body-centered tetragonal indium was studied in SevenNet-l3i5 (machine-learned potential), where its cell volume V (2 atoms) equals 55.36 Å³ and its volume per atom equals 27.68 Å³.
Within r2SCAN meta-GGA, Ru₆In₅P (space group No. 71) is found to have a cell volume V (24 atoms) of 378.2 Å³.
Within GFN1-xTB (tight binding), GeSi₇ (space group No. 121) is found to have a cell volume V of 356.6 Å³ and a number of formula units Z of 2.
H₈As₂ClF (space group No. 216) was studied in HSE06 hybrid DFT, where its cell volume V (48 atoms) equals 572.7 Å³.